Simulation summary

The 121Sb Mössbauer spectrum of Cs2AgAlSb2 (Ibam) was studied in r2SCAN+rVV10, where its isomeric shift of Sb referred to InSb equals 0.75 mm/s, its eQV_zz(Sb) equals 1.79 mm/s, its zz component of the Sb electric-field-gradient tensor in its principal axis system equals -4.09 ×10²¹ V/m² and its (V_xx − V_yy)/V_zz at the Sb site equals 0.94.
The 121Sb nuclear gamma resonance (NGR) spectrum of ZnZr2Sb (P2_1/m) was studied in DFT-r2SCAN, where its isomeric shift of Sb referred to InSb equals 2.19 mm/s, its eQV_zz(Sb) equals 2.28 mm/s, its zz component of the Sb electric-field-gradient tensor in its principal axis system equals -5.21 ×10²¹ V/m² and its (V_xx − V_yy)/V_zz at the Sb site equals 0.39.
Within DFT-r2SCAN, the 121Sb nuclear gamma resonance (NGR) spectrum of VSbO5 (C2/c) is found to have an isomeric shift of Sb referred to InSb of 8.84 mm/s, an eQV_zz(Sb) of 5.73 mm/s, a zz component of the Sb electric-field-gradient tensor in its principal axis system of -13.1 ×10²¹ V/m² and a (V_xx − V_yy)/V_zz at the Sb site of 0.25.
Within DFT-r2SCAN, the 121Sb nuclear gamma resonance (NGR) spectrum of NiY4Sb (P2_1/m) is found to have an isomeric shift of Sb referred to InSb of 1.34 mm/s.
The 121Sb Mössbauer spectrum of CsSbO(OH)4 (P-1) was studied in DFT-r2SCAN, where its isomeric shift of Sb referred to InSb equals 8.15 mm/s, its eQV_zz(Sb) equals -2.27 mm/s, its zz component of the Sb electric-field-gradient tensor in its principal axis system equals 5.17 ×10²¹ V/m² and its (V_xx − V_yy)/V_zz at the Sb site equals 0.87.
The 121Sb nuclear gamma resonance (NGR) spectrum of CrSbI6 (C2) was studied in r2SCAN+rVV10, where its isomeric shift of Sb referred to InSb equals -8.42 mm/s, its eQV_zz(Sb) equals -0.23 mm/s, its zz component of the Sb electric-field-gradient tensor in its principal axis system equals 0.53 ×10²¹ V/m² and its (V_xx − V_yy)/V_zz at the Sb site equals 0.74.
The 121Sb nuclear gamma resonance (NGR) spectrum of MoTaSb (P4/nmm) was studied in r2SCAN+rVV10, where its isomeric shift of Sb referred to InSb equals -1.27 mm/s, its eQV_zz(Sb) equals 5.45 mm/s, its zz component of the Sb electric-field-gradient tensor in its principal axis system equals -12.4 ×10²¹ V/m² and its (V_xx − V_yy)/V_zz at the Sb site equals 0.00.
Within DFT-r2SCAN, the 121Sb Mössbauer spectrum of Ti6InSb (Amm2) is found to have an isomeric shift of Sb referred to InSb of 2.77 mm/s, an eQV_zz(Sb) of -1.25 mm/s, a zz component of the Sb electric-field-gradient tensor in its principal axis system of 2.85 ×10²¹ V/m² and a (V_xx − V_yy)/V_zz at the Sb site of 0.74.
The 121Sb nuclear gamma resonance (NGR) spectrum of AlHg2SbCl4 (Pbcn) was studied in r2SCAN+rVV10, where its isomeric shift of Sb referred to InSb equals 0.47 mm/s, its eQV_zz(Sb) equals -1.31 mm/s, its zz component of the Sb electric-field-gradient tensor in its principal axis system equals 2.99 ×10²¹ V/m² and its (V_xx − V_yy)/V_zz at the Sb site equals 0.71.
Within DFT-r2SCAN, the 121Sb nuclear gamma resonance (NGR) spectrum of BaSbF6 (C2/m) is found to have an isomeric shift of Sb referred to InSb of -2.67 mm/s, an eQV_zz(Sb) of -0.02 mm/s, a zz component of the Sb electric-field-gradient tensor in its principal axis system of 0.037 ×10²¹ V/m² and a (V_xx − V_yy)/V_zz at the Sb site of 0.14.
The 121Sb nuclear gamma resonance (NGR) spectrum of Pb3La5Sb (P6_3/mcm) was studied in DFT-r2SCAN, where its isomeric shift of Sb referred to InSb equals 0.76 mm/s, its eQV_zz(Sb) equals -2.73 mm/s, its zz component of the Sb electric-field-gradient tensor in its principal axis system equals 6.22 ×10²¹ V/m² and its (V_xx − V_yy)/V_zz at the Sb site equals 0.00.
Within DFT-r2SCAN, the 121Sb Mössbauer spectrum of Hf4SbAsP2 (P-6m2) is found to have an isomeric shift of Sb referred to InSb of 1.57 mm/s, an eQV_zz(Sb) of 1.01 mm/s, a zz component of the Sb electric-field-gradient tensor in its principal axis system of -2.31 ×10²¹ V/m² and a (V_xx − V_yy)/V_zz at the Sb site of 0.00.
Within r2SCAN+rVV10, the 121Sb nuclear gamma resonance (NGR) spectrum of ordered AlSb0.5As0.5 (P-4m2) is found to have an isomeric shift of Sb referred to InSb of 1.65 mm/s, an eQV_zz(Sb) of -1.76 mm/s, a zz component of the Sb electric-field-gradient tensor in its principal axis system of 4.00 ×10²¹ V/m² and a (V_xx − V_yy)/V_zz at the Sb site of 0.00.
Within r2SCAN+rVV10, the 121Sb nuclear gamma resonance (NGR) spectrum of La8Sb3AsTe4 (R-3m) is found to have an isomeric shift of Sb referred to InSb of 1.20 mm/s, an eQV_zz(Sb) of -0.64 mm/s, a zz component of the Sb electric-field-gradient tensor in its principal axis system of 1.47 ×10²¹ V/m² and a (V_xx − V_yy)/V_zz at the Sb site of 0.13.
Within DFT-r2SCAN, the 121Sb nuclear gamma resonance (NGR) spectrum of Mg2Ag3SbO6 (P3_112) is found to have an isomeric shift of Sb referred to InSb of 7.67 mm/s, an eQV_zz(Sb) of -2.14 mm/s, a zz component of the Sb electric-field-gradient tensor in its principal axis system of 4.87 ×10²¹ V/m² and a (V_xx − V_yy)/V_zz at the Sb site of 0.01.
The 121Sb nuclear gamma resonance (NGR) spectrum of ScNa2SbS4 (Imma) was studied in DFT-r2SCAN, where its isomeric shift of Sb referred to InSb equals -8.85 mm/s, its eQV_zz(Sb) equals 0.93 mm/s, its zz component of the Sb electric-field-gradient tensor in its principal axis system equals -2.13 ×10²¹ V/m² and its (V_xx − V_yy)/V_zz at the Sb site equals 0.21.